crystal; space group; case; observed; theory; result
zinc-blende AlP; F-43m; -; linear thermal expansion coefficient 4.5 10⁻⁶/K (zinc blende), heat capacity 42.2 J/(mol K) (zincblende), standard entropy 47.3 J/(mol K) (zincblende, 298.15 K); PBEsol; "mean linear thermal expansion coefficient at 300 K 2.877 10⁻⁶/K; mean Grüneisen parameter at 300 K 0.449; heat capacity at constant pressure at 300 K 41.32 J/(mol K); entropy at 298.15 K 42.48 J/(mol K)"
w-BAs; -; -; BAs (F-43m): standard entropy 31.5 J/(mol K) (298 K); PBE; entropy at 298.15 K 32.14 J/(mol K)
wurtzite ZnS; No. 186; at 5 gigapascals; ZnS (F-43m) at ambient pressure: standard entropy 57.7 J/(mol K) (298 K, more stable of two crystalline forms); PBEsol; entropy at 298.15 K 57.26 J/(mol K)
BaNbO2N; P4/nmm; -; -; a learned potential, harmonic, at constant volume, on a structure that the potential relaxed and DFT didn't; harmonic heat capacity at 298 K by a learned potential 99.5 J/(mol K)